- CaLaGa<sub>3</sub>O<sub>7</sub> [P2<sub>1</sub>, no. 4]: r2SCAN meta-GGA unit cell volume (24 atoms) 333.1 Å³
- Sr<sub>3</sub>AlTi<sub>2</sub>O<sub>9</sub> [P-3m1, no. 164]: r2SCAN meta-GGA unit cell volume 174.0 Å³, number of atoms in the cell 15